Computed values

compound	symmetry	functional	remark	result	measured
Cd3Al2Si3O12	Ia-3d	DFT-r2SCAN	-	distance to the convex hull 0.0 meV atom⁻¹; E_coh 5.55 eV atom⁻¹; crystallographic density Dx 5.36 g/cm^3	-
NaCaAlSi2O7	P21	DFT-r2SCAN	-	distance to the convex hull 1 meV atom⁻¹; E_coh 6.10 eV atom⁻¹; crystallographic density Dx 2.92 g/cm^3	NaCaAlSi2O7 (melilite, P-421m): density 2.912 g/cm³ (X-ray)
FeTaO4	Cmm2	r²SCAN+U	-	distance to the convex hull 17 meV atom⁻¹; crystallographic density Dx 7.47 g/cm^3; ΔHf (incl. SOC) -2.572 eV atom⁻¹	-
Cs4PrAc3O8	R-3m	DFT-r2SCAN	4f levels left out	distance to the convex hull 8 meV atom⁻¹; crystallographic density Dx 6.88 g/cm^3; ΔHf (incl. SOC) -2.707 eV atom⁻¹	-
YF3	P-3c1	DFT-r2SCAN	-	distance to the convex hull 27 meV atom⁻¹; E_coh 6.15 eV atom⁻¹; crystallographic density Dx 5.28 g/cm^3	YF3 (Pnma): cohesive energy 6.14 eV per atom (heats of formation), density 5.07 g/cm³
Ni3(AsO4)2	P-1	r²SCAN+U	-	distance to the convex hull 59 meV atom⁻¹; crystallographic density Dx 5.39 g/cm^3	Ni3(AsO4)2 (xanthiosite, P21/c): density 5.47 g/cm³
ordered Mg0.5Cd0.5Te	Amm2	r²SCAN+rVV10	-	distance to the convex hull 71 meV atom⁻¹; E_coh 2.74 eV atom⁻¹; crystallographic density Dx 4.79 g/cm^3; ΔHf (incl. SOC) -0.694 eV atom⁻¹	-
BaSrSi	Pnma	DFT-r2SCAN	-	distance to the convex hull 62 meV atom⁻¹; E_coh 3.25 eV atom⁻¹; crystallographic density Dx 3.85 g/cm^3	-
K3NaTl2Br6	C2/m	r²SCAN+rVV10	-	distance to the convex hull 26 meV atom⁻¹; E_coh 3.04 eV atom⁻¹; crystallographic density Dx 4.20 g/cm^3; ΔHf (incl. SOC) -1.552 eV atom⁻¹	-
Ni2ScAsO6	R3	r²SCAN+U	-	distance to the convex hull 44 meV atom⁻¹; crystallographic density Dx 5.49 g/cm^3	-
HoP5	P21/m	DFT-r2SCAN	4f levels left out	distance to the convex hull 0.0 meV atom⁻¹; crystallographic density Dx 4.39 g/cm^3	-
K2NHS2O7	P21/c	DFT-r2SCAN	-	distance to the convex hull 170 meV atom⁻¹; E_coh 4.09 eV atom⁻¹; crystallographic density Dx 2.30 g/cm^3	-
FrWF6	C2/c	r²SCAN+U	-	distance to the convex hull 0.0 meV atom⁻¹; crystallographic density Dx 5.40 g/cm^3	-
Rb2BiMoO4(PO4)	Ibca	DFT-r2SCAN	-	distance to the convex hull 0.0 meV atom⁻¹; E_coh 4.94 eV atom⁻¹; crystallographic density Dx 4.63 g/cm^3; ΔHf (incl. SOC) -2.166 eV atom⁻¹	-
Sr2ZnNi2(PO4)4	P1	r²SCAN+U	-	distance to the convex hull 92 meV atom⁻¹; crystallographic density Dx 4.06 g/cm^3	-
Cs2CeCl4F2	C2/m	r²SCAN+rVV10	-	distance to the convex hull 27 meV atom⁻¹; E_coh 4.27 eV atom⁻¹; crystallographic density Dx 3.74 g/cm^3	-
WBrCl3	P-1	r²SCAN+U+rVV10	-	distance to the convex hull 30 meV atom⁻¹; crystallographic density Dx 4.75 g/cm^3	-
RbBa2USe5	Immm	r²SCAN+rVV10	-	distance to the convex hull 33 meV atom⁻¹; E_coh 4.60 eV atom⁻¹; crystallographic density Dx 5.12 g/cm^3; ΔHf (incl. SOC) -1.859 eV atom⁻¹	-
LaY3O6	C2	DFT-r2SCAN	-	distance to the convex hull 22 meV atom⁻¹; E_coh 7.14 eV atom⁻¹; crystallographic density Dx 5.28 g/cm^3	-
SrGa2Te2Se2	Cccm	r²SCAN+rVV10	-	distance to the convex hull 21 meV atom⁻¹; E_coh 3.67 eV atom⁻¹; crystallographic density Dx 5.07 g/cm^3; ΔHf (incl. SOC) -1.030 eV atom⁻¹	-
Ra2YbAmO6	Fm-3m	DFT-r2SCAN	-	distance to the convex hull 0.0 meV atom⁻¹; E_coh 5.47 eV atom⁻¹; crystallographic density Dx 9.75 g/cm^3	-
Ca3SnH2	Cmcm	DFT-r2SCAN	-	distance to the convex hull 0.0 meV atom⁻¹; E_coh 3.11 eV atom⁻¹; crystallographic density Dx 3.04 g/cm^3; ΔHf (incl. SOC) -0.749 eV atom⁻¹	-
BiCrWO6	P42nm	r²SCAN+U	-	distance to the convex hull 111 meV atom⁻¹; crystallographic density Dx 8.08 g/cm^3	-
Cs2NbBr5Cl	I4mm	r²SCAN+rVV10	-	distance to the convex hull 0.0 meV atom⁻¹; E_coh 3.56 eV atom⁻¹; crystallographic density Dx 4.37 g/cm^3	-
C14H14OSe	P-1	r²SCAN+rVV10	-	distance to the convex hull 158 meV atom⁻¹; E_coh 4.95 eV atom⁻¹; crystallographic density Dx 1.60 g/cm^3	-
Rb2NiPt2Se4	Fmmm	r²SCAN+rVV10	-	distance to the convex hull 13 meV atom⁻¹; E_coh 4.05 eV atom⁻¹; crystallographic density Dx 6.62 g/cm^3; ΔHf (incl. SOC) -0.744 eV atom⁻¹	-
MgIn2Te2Se2	C2	r²SCAN+rVV10	-	distance to the convex hull 41 meV atom⁻¹; E_coh 3.25 eV atom⁻¹; crystallographic density Dx 4.98 g/cm^3; ΔHf (incl. SOC) -0.742 eV atom⁻¹	-
Ba6TeSe4	Cmcm	r²SCAN+rVV10	-	distance to the convex hull 46 meV atom⁻¹; E_coh 4.50 eV atom⁻¹; crystallographic density Dx 4.93 g/cm^3; ΔHf (incl. SOC) -2.079 eV atom⁻¹	-
Cs4SnSiSe6	Cm	r²SCAN+rVV10	-	distance to the convex hull 4 meV atom⁻¹; E_coh 3.45 eV atom⁻¹; crystallographic density Dx 4.22 g/cm^3; ΔHf (incl. SOC) -1.145 eV atom⁻¹	-
YAsTe	Pnma	r²SCAN+rVV10	-	distance to the convex hull 0.0 meV atom⁻¹; E_coh 4.69 eV atom⁻¹; crystallographic density Dx 6.42 g/cm^3; ΔHf (incl. SOC) -1.386 eV atom⁻¹	-
CaMgZnF6	P-31c	DFT-r2SCAN	-	distance to the convex hull 21 meV atom⁻¹; E_coh 4.71 eV atom⁻¹; crystallographic density Dx 3.54 g/cm^3	-
Fr2NaAmI6	Fm-3m	r²SCAN+rVV10	-	distance to the convex hull 5 meV atom⁻¹; crystallographic density Dx 5.33 g/cm^3; ΔHf (incl. SOC) -1.548 eV atom⁻¹	-